crystal; symmetry; functional; result
BeB2C2; No. 164; r2SCAN meta-GGA; "volume of the unit cell 39.45 Å³; number of atoms in the cell 5; volume per atom 7.890 Å³"
NbW2C3; No. 194; PW91; "unit cell volume (Z = 2) 149.3 Å³; volume per atom 12.44 Å³"
Cs3OF; R-3; r2SCAN meta-GGA; "unit cell volume (hexagonal axes) 951.3 Å³; number of atoms in the cell 30"
Ba2HfS2Se2; I4/mmm; PET-OMat-S (machine-learned potential); "unit-cell volume 409.7 Å³; number of atoms in the cell 14"
Y3SbO6; No. 199; r2SCAN meta-GGA; conventional cell volume (Z = 8) 1214 Å³
Ce5PrN6; No. 12; r2SCAN meta-GGA; "cell volume 397.4 Å³; number of atoms in the cell 24"
LaScSe2; No. 166; r2SCAN meta-GGA; "volume of the conventional unit cell (hexagonal axes) 289.8 Å³; number of formula units Z 3"
β-PtAl; -; MS1; cell volume V (Z = 1) 28.50 Å³
ordered W0.75Mo0.25S1.75Se0.25; No. 156; GFN1-xTB (tight binding); "volume of the unit cell 207.7 Å³; number of atoms in the cell 12"
AlIn3O4Cl4; No. 42; DFT-LDA; "unit cell volume 842.8 Å³; number of formula units Z 4"
Ba2FeWO6; Fm-3m; r2SCAN meta-GGA; "unit cell volume 530.0 Å³; number of formula units Z 4"
Ta5W3; No. 123; DFT (PBEsol); "volume of the conventional unit cell 134.6 Å³; number of atoms in the cell 8; volume per atom 16.83 Å³"